Calculated properties

When Na5PaS5 (C2/m, #12) (temp. 300 K) is calculated with r2SCAN meta-GGA, the median speed (heat carriers along the best direction) is 1.9 km/s and the median lifetime (heat carriers along the best direction) is 7.8 ps.

When BiScSe3 (P2_1/m, #11) (temp. 600 K) is calculated with r2SCAN+rVV10, the median speed (heat carriers along the best direction) is 1.3 km/s and the median lifetime (heat carriers along the best direction) is 4.5 ps.

When TlAgUSe3 (Cmcm) (at 300 K) is calculated with r2SCAN+rVV10, the median speed (heat carriers along the worst direction) is 0.90 km/s and the median lifetime (heat carriers along the worst direction) is 9.3 ps.

We ran r2SCAN+rVV10 on CsGdCdSe3 (Cmcm, #63) (temp. 300 K) and found that its median speed (heat carriers along the best direction) is 1.2 km/s and its median lifetime (heat carriers along the best direction) is 9.4 ps.